## tetragonal HfSiO<sub>4</sub> (hafnium silicate) [I4<sub>1</sub>md, tetragonal]
SevenNet-l3i5 (machine-learned potential) results
remark: doubtful: the cell and its end members may not have kept one structure
E<sub>mix</sub> (ref. HfO<sub>2</sub> and SiO<sub>2</sub>, both P42/mnm): 155.0 meV atom⁻¹